Computed values

When NbWZr$_2$S$_8$ (P3m1) (P = 0.5 GPa) is calculated with PBEsol+DMFT, the electronic heat capacity coefficient is 7.92 mJ/(mol K²).
When Sc$_3$RhPd$_2$Ga$_3$ (P$\bar{6}$2m) is calculated with PBEsol+DMFT, the electronic heat capacity coefficient is 17.586 mJ/(mol K²).
When HfV$_2$C$_2$ (Immm) is calculated with PBEsol+DMFT, the electronic heat capacity coefficient is 4.300 mJ/(mol K²).
When LaRuC$_2$ (Amm2) (cell parameters taken from LaCoC$_2$) is calculated with PBEsol+DMFT, the electronic heat capacity coefficient is 4.984 mJ/(mol K²).